- AlSb on Ga3InSb4 at +0% strain, cation first: our DFT code (r2SCAN) (remark: positive if it keeps its carrier in the second material) valence band offset 0.337 eV, conduction band offset 0.881 eV
- cation-first junction between Ga<sub>4</sub>PSb<sub>3</sub> and underlying GaInAs<sub>2</sub> held at +2.5% strain: VASP (PBE) (remark: positive if it keeps its carrier in the second material) valence band offset -0.271 eV, conduction band offset 0.409 eV
- cation-first junction between InAs and underlying Ga<sub>2</sub>AsSb held at +1.5% strain: VASP (PBE) (remark: positive if it keeps its carrier in the second material) valence band offset 0.320 eV, conduction band offset -0.309 eV
- cation-first junction between In<sub>4</sub>P<sub>3</sub>As and underlying InAs held at +0.1% strain: VASP (LAK) (remark: positive if it keeps its carrier in the second material) valence band offset 0.186 eV, conduction band offset 0.351 eV